Simulation summary

When the europium platinum silicide Eu2Pt3Si5 (#72) is calculated with DFT (r2SCAN), the density of states at the Fermi energy is 0.42 per eV per atom.
We ran DFT (r2SCAN) on La2Ni3PtAs4 (P-4m2) and found that its density of states at the Fermi energy is 0.40 per eV per atom.
When intermetallic Y3Mg3Ni2 (#12) is calculated with DFT (r2SCAN), the density of states at the Fermi energy is 0.80 per eV per atom.
We ran DFT (r2SCAN) on PdP3 (palladium triphosphide) (#204) and found that its density of states at the Fermi energy is 0.48 per eV per atom.
We ran DFT (r2SCAN) on Hf2FePdCu2Al2 (#115) and found that its density of states at the Fermi energy is 0.49 per eV per atom.
We ran DFT (r2SCAN) on the zirconium antimonide Zr8Sb (#139) and found that its density of states at the Fermi energy is 0.96 per eV per atom.
We ran r²SCAN+rVV10 on Mg4In3Bi4 (Immm) and found that its density of states at the Fermi energy is 0.32 per eV per atom.
We ran DFT (r2SCAN) on Zr2Pt2Al (P4/mbm) and found that its density of states at the Fermi energy is 0.54 per eV per atom.
We ran r²SCAN+rVV10 on intermetallic Ba2InBi3 (#62) and found that its density of states at the Fermi energy is 0.27 per eV per atom.
When the niobium palladium silicide Nb5Pd4Si4 (#87) is calculated with DFT (r2SCAN), the density of states at the Fermi energy is 0.68 per eV per atom.
When intermetallic ScZr3Ni8 (#160) is calculated with DFT (r2SCAN), the density of states at the Fermi energy is 0.73 per eV per atom.
When Ba2Ni3Ge2 (Pmma) is calculated with DFT (r2SCAN), the density of states at the Fermi energy is 0.61 per eV per atom.
We ran r²SCAN+rVV10 on Ba3SrNi (Cc) and found that its density of states at the Fermi energy is 0.66 per eV per atom.
When the rhodium iridium oxide Rh2IrO6 (#58) is calculated with DFT (r2SCAN), the density of states at the Fermi energy is 0.50 per eV per atom.
We ran r²SCAN+rVV10 on the gallium chromium telluride GaCr2Te4 (#227) and found that its density of states at the Fermi energy is 0.29 per eV per atom.
When the strontium yttrium selenide SrY4Se5 (#12) is calculated with r²SCAN+rVV10, the density of states at the Fermi energy is 0.40 per eV per atom.